Computed values

[r²SCAN+rVV10] HgGeSe3 (P2221): conventional cell volume (Z = 4) = 555.6 Å³, volume per atom = 27.78 Å³
[PBEsol] Li4CuNI2 (Immm): conventional cell volume = 310.2 Å³, number of atoms in the cell = 16, volume per atom = 19.39 Å³
[r²SCAN+SOC] Ge4SnSi2C (Pm): conventional cell volume (8 atoms) = 161.9 Å³
[PBE] KIF6 (Cmcm): conventional cell volume (32 atoms) = 959.4 Å³, volume per atom = 29.98 Å³
[r²SCAN] Er2Mn2Si2C (C2/m): conventional cell volume (Z = 2) = 223.4 Å³, volume per atom = 15.96 Å³
[PBEsol] Lu4C3 (I-43d): conventional cell volume (Z = 4) = 425.4 Å³
[rev-vdW-DF2] InSbSe3 (R3m): conventional cell volume (hexagonal axes, 15 atoms) = 395.9 Å³
[r²SCAN+U] Sn5W8O22 (P63/m): conventional cell volume (70 atoms) = 966.7 Å³
[r²SCAN] Ag2F5 (C2/m): conventional cell volume = 227.6 Å³, number of formula units Z = 2
[r²SCAN+rVV10] In4AlP2Sb3 (R3m): conventional cell volume (hexagonal axes) = 891.4 Å³, number of atoms in the cell = 30
[HSE06] Ni7PdAl4 (Pm): conventional cell volume = 139.8 Å³, number of atoms in the cell = 12
[PET-OMat-S+D3(BJ) (machine-learned potential)] Cd6Te5Se (P31m): conventional cell volume = 403.7 Å³, number of formula units Z = 1
[PBEsol] Ni2SnIn (P4/mmm): conventional cell volume = 60.56 Å³, number of atoms in the cell = 4
[PBEsol] NbWCo6 (P-6m2): conventional cell volume = 90.30 Å³, number of formula units Z = 1
[TM] AuSnBi (F-43m): conventional cell volume = 317.1 Å³, number of atoms in the cell = 12
[LAK] A-type Lu2O3: conventional cell volume (Z = 1) = 63.42 Å³